Calculated properties

Task: estimate the r2SCAN result for orthorhombic yttrium gallium silicide Y2Ga3Si [Pmm2].
Answer: phonon energy at 50% accumulation of the 77 K electrical resistivity 8.4 meV